First-principles data

1. CrB₄ (Immm, No. 71), neutral missing chromium atom, in the chromium-rich limit: r2SCAN meta-GGA unrelaxed formation energy 5.46 eV, change of net moment 0.0 μB
2. delta-Pd₂Al₃ (P-3m1, No. 164), neutral missing aluminum atom, Wyckoff 1a, (x, y, z) = (0, 0, 0), Al-rich chemical potentials: r2SCAN meta-GGA unrelaxed formation energy 2.29 eV, change of net moment 0.0 μB
3. CdAlBiTe (R3m), neutral Bi vacancy, Bi-rich: r2SCAN+rVV10 (remark: ends as Cd on Bi's site beside a vacancy of Cd) unrelaxed formation energy 3.58 eV, change of net moment 1 μB
4. Heusler YAu2In (Fm-3m), neutral Y vacancy, Y-rich: r2SCAN meta-GGA unrelaxed formation energy 3.65 eV
5. EuMgSi (Pnma), neutral Eu vacancy, Eu-rich: r2SCAN meta-GGA unrelaxed formation energy 2.86 eV, change of net moment -8.9 μB
6. Zr₂Co₂₁B₆ (Fm-3m, No. 225), neutral missing zirconium atom, in the zirconium-rich limit: r2SCAN meta-GGA unrelaxed formation energy 4.18 eV, change of net moment 2.7 μB
7. CuZn₂AlSe₄ (I-42m, No. 121), neutral missing aluminum atom, in the aluminum-rich limit: r2SCAN meta-GGA unrelaxed formation energy 4.65 eV
8. Bi₂Ga₄O₉ (Pbam, No. 55), neutral missing bismuth atom, in the bismuth-rich limit: r2SCAN meta-GGA unrelaxed formation energy 8.84 eV, change of net moment 1 μB
9. BaRh₂Ge₂ (I4/mmm, No. 139), neutral missing germanium atom, in the germanium-rich limit: r2SCAN meta-GGA unrelaxed formation energy 2.98 eV, change of net moment 0.0 μB
10. TiV₂Ru (Immm, No. 71), neutral missing vanadium atom, in the vanadium-rich limit: r2SCAN meta-GGA unrelaxed formation energy 3.43 eV, change of net moment 0.0 μB
11. PdP3 (Im-3), neutral P vacancy, P-rich: r2SCAN meta-GGA unrelaxed formation energy 1.78 eV, change of net moment 0.0 μB
12. Mg₆SnO₈ (Fm-3m, No. 225), neutral missing tin atom, in the tin-rich limit: r2SCAN meta-GGA unrelaxed formation energy 9.99 eV, change of net moment 4 μB
13. Sc3ZnN (Pm-3m), neutral Sc vacancy, Sc-rich: r2SCAN meta-GGA unrelaxed formation energy 3.70 eV, change of net moment 0.0 μB
14. SrMgPd (Pnma, No. 62), neutral missing palladium atom, in the palladium-rich limit: r2SCAN meta-GGA unrelaxed formation energy 1.87 eV, change of net moment 0.0 μB
15. Sr₃ScRhO₆ (R-3c, No. 167), neutral missing strontium atom, in the strontium-rich limit: r2SCAN meta-GGA unrelaxed formation energy 7.88 eV
16. ZrAl₈C₇ (R-3m, No. 166), neutral missing carbon atom, C-rich chemical potential, lattice site 6c, frac. coords. [0, 0, 0.22]: r2SCAN meta-GGA unrelaxed formation energy 2.52 eV, change of net moment 0.0 μB
17. Cu₂MgSiTe₄ (I-42m, No. 121), neutral missing silicon atom, in the silicon-rich limit: r2SCAN+rVV10 unrelaxed formation energy 2.35 eV
18. ScGaO₃ (C2/c, No. 15), neutral missing oxygen atom, 8f (0.14, 0.42, 0.61), under oxygen-rich growth conditions: r2SCAN meta-GGA unrelaxed formation energy 5.44 eV, change of net moment 0.0 μB
19. orthorhombic CuGeO₃, neutral missing copper atom, in the copper-rich limit: r2SCAN+rVV10 unrelaxed formation energy 4.49 eV, change of net moment 1 μB
20. CuPN₂ (I-42d, No. 122), neutral missing copper atom, in the copper-rich limit: r2SCAN meta-GGA unrelaxed formation energy -0.08 eV, change of net moment 0.9 μB